Task: estimate the PBEsol, harmonic result for Ba₂MgMoO₆ (Fm3̄m).
Answer: edge ratio ν_high/ν_low of the lowest-frequency vibrational band gap calculated with PBEsol (1 if no gap opens) 1.09, zero-point vibrational energy calculated with PBEsol 58.9 meV atom⁻¹, vibrational contribution to the entropy at T = 298 K from DFT-PBEsol 222 J/(mol K), PBEsol harmonic phonon heat capacity CV at 298 K 200 J/(mol K) and wavenumber of the octahedral tilting phonon from DFT-PBEsol (imaginary modes listed as negative) 122 cm^-1

Q: What does PBEsol, harmonic give for Rb3AgC4 (R-3m)?
A: The edge ratio ν_high/ν_low of the lowest-frequency vibrational band gap calculated with PBEsol (1 if no gap opens) is 1.37, the zero-point vibrational energy calculated with PBEsol is 56.4 meV atom⁻¹, the vibrational contribution to the entropy at T = 298 K from DFT-PBEsol is 301.6 J/(mol K) and the PBEsol harmonic phonon heat capacity CV at 298 K is 170.4 J/(mol K).

Q: What does PBEsol, harmonic give for Ba₂Y₅Mg₆ (I4/mmm) (element: Ba)?
A: The edge ratio ν_high/ν_low of the lowest-frequency vibrational band gap calculated with PBEsol (1 if no gap opens) is 1.13, the zero-point vibrational energy calculated with PBEsol is 24.7 meV atom⁻¹, the vibrational contribution to the entropy at T = 298 K from DFT-PBEsol is 523 J/(mol K), the normalized first moment of the Ba partial phonon DOS (PBEsol) is 58 cm^-1 and the Ba-sublattice mean force constant with the PBEsol functional is 32 N/m.

Task: estimate the PBEsol, harmonic result for MgMnAlH₆ (P4/nmm).
Answer: edge ratio ν_high/ν_low of the lowest-frequency vibrational band gap calculated with PBEsol (1 if no gap opens) 1.05, zero-point vibrational energy calculated with PBEsol 151.2 meV atom⁻¹, vibrational contribution to the entropy at T = 298 K from DFT-PBEsol 92.7 J/(mol K) and PBEsol harmonic phonon heat capacity CV at 298 K 109.8 J/(mol K)

Q: What does PBEsol, harmonic give for LiMgSn₄ (P4/mmm)?
A: The edge ratio ν_high/ν_low of the lowest-frequency vibrational band gap calculated with PBEsol (1 if no gap opens) is 1.13, the zero-point vibrational energy calculated with PBEsol is 20.7 meV atom⁻¹, the vibrational contribution to the entropy at T = 298 K from DFT-PBEsol is 277.8 J/(mol K) and the PBEsol harmonic phonon heat capacity CV at 298 K is 144.6 J/(mol K).

Task: estimate the PBEsol, harmonic result for ordered Ta₀.₅Nb₀.₅C (I4₁/amd).
Answer: edge ratio ν_high/ν_low of the lowest-frequency vibrational band gap calculated with PBEsol (1 if no gap opens) 2.44, zero-point vibrational energy calculated with PBEsol 71.7 meV atom⁻¹ and vibrational contribution to the entropy at T = 298 K from DFT-PBEsol 37.8 J/(mol K)

Q: What does PBEsol, harmonic give for NaAgBi2S4 (C2/m) (element: Ag)?
A: The edge ratio ν_high/ν_low of the lowest-frequency vibrational band gap calculated with PBEsol (1 if no gap opens) is 1, the zero-point vibrational energy calculated with PBEsol is 25.4 meV atom⁻¹, the vibrational contribution to the entropy at T = 298 K from DFT-PBEsol is 318.4 J/(mol K), the normalized first moment of the Ag partial phonon DOS (PBEsol) is 60 cm^-1, the Ag-sublattice mean force constant with the PBEsol functional is 26 N/m and the single-axis r.m.s. vibration amplitude of silver at 0 K calculated with the PBEsol functional is 0.054 Å.

Task: estimate the PBEsol, harmonic result for KScH2O (P4/mmm).
Answer: edge ratio ν_high/ν_low of the lowest-frequency vibrational band gap calculated with PBEsol (1 if no gap opens) 1.49, zero-point vibrational energy calculated with PBEsol 88.1 meV atom⁻¹, vibrational contribution to the entropy at T = 298 K from DFT-PBEsol 96.5 J/(mol K) and PBEsol harmonic phonon heat capacity CV at 298 K 85.5 J/(mol K)

Q: What does PBEsol, harmonic give for PdGeS (P2₁3)?
A: The edge ratio ν_high/ν_low of the lowest-frequency vibrational band gap calculated with PBEsol (1 if no gap opens) is 1.05, the zero-point vibrational energy calculated with PBEsol is 39.7 meV atom⁻¹ and the vibrational contribution to the entropy at T = 298 K from DFT-PBEsol is 83.1 J/(mol K).

Task: estimate the PBEsol, harmonic result for rock salt lanthanum monotelluride (LaTe) (Fm3̄m).
Answer: edge ratio ν_high/ν_low of the lowest-frequency vibrational band gap calculated with PBEsol (1 if no gap opens) 1.18, zero-point vibrational energy calculated with PBEsol 19.0 meV atom⁻¹ and vibrational contribution to the entropy at T = 298 K from DFT-PBEsol 90.4 J/(mol K)

Task: estimate the PBEsol, harmonic result for NiCoMn2O6 (R3).
Answer: edge ratio ν_high/ν_low of the lowest-frequency vibrational band gap calculated with PBEsol (1 if no gap opens) 1.02, zero-point vibrational energy calculated with PBEsol 71.4 meV atom⁻¹, vibrational contribution to the entropy at T = 298 K from DFT-PBEsol 159 J/(mol K) and PBEsol harmonic phonon heat capacity CV at 298 K 186 J/(mol K)

Task: estimate the PBEsol, harmonic result for LaAu₂ (I4/mmm).
Answer: edge ratio ν_high/ν_low of the lowest-frequency vibrational band gap calculated with PBEsol (1 if no gap opens) 1, zero-point vibrational energy calculated with PBEsol 14.2 meV atom⁻¹ and vibrational contribution to the entropy at T = 298 K from DFT-PBEsol 159.0 J/(mol K)